Simulation summary

Q: What does the Bethe-Salpeter equation (on r2SCAN's bands) give for CaHgO₂ (R3̄m)?
A: The BSE-calculated electron–hole binding energy of the lowest-lying spin-singlet exciton is 0.974 eV, the energy of the first bright exciton relative to the lowest singlet exciton is 573 meV, the total oscillator strength per unit volume of the lowest-energy bright exciton is 3.09 per nm³ and the E(S_1) − E(T_1) is 426.8 meV.

Task: estimate the the Bethe-Salpeter equation (on r2SCAN's bands) result for CsSn₂F₅ (Fmm2).
Answer: BSE-calculated electron–hole binding energy of the lowest-lying spin-singlet exciton 0.916 eV, energy of the first bright exciton relative to the lowest singlet exciton 0.000 meV, total oscillator strength per unit volume of the lowest-energy bright exciton 2.75 per nm³, f_osc (first bright exciton, optimal polarization) 8.3 per nm³ and E(S_1) − E(T_1) 1058.6 meV

Task: estimate the the Bethe-Salpeter equation (on r2SCAN's bands) result for O-form P₂O₅ (gap: G0W0).
Answer: BSE-calculated electron–hole binding energy of the lowest-lying spin-singlet exciton 1.384 eV, energy of the first bright exciton relative to the lowest singlet exciton 0.000 meV, splitting between the lowest singlet and the first non-dark singlet 0.000 meV and E(S_1) − E(T_1) 462.4 meV

Task: estimate the the Bethe-Salpeter equation (on r2SCAN's bands) result for CsPb₂F₅ (I4/mmm).
Answer: BSE-calculated electron–hole binding energy of the lowest-lying spin-singlet exciton 0.563 eV, energy of the first bright exciton relative to the lowest singlet exciton 0.000 meV, total oscillator strength per unit volume of the lowest-energy bright exciton 5.59 per nm³, f_osc (first bright exciton, optimal polarization) 8.4 per nm³ and E(S_1) − E(T_1) 244.9 meV

Task: estimate the the Bethe-Salpeter equation (on r2SCAN's bands) result for K2PdH4F8 (P-1).
Answer: BSE-calculated electron–hole binding energy of the lowest-lying spin-singlet exciton 4.875 eV, splitting between the lowest singlet and the first non-dark singlet 3916 meV and E(S_1) − E(T_1) 693.1 meV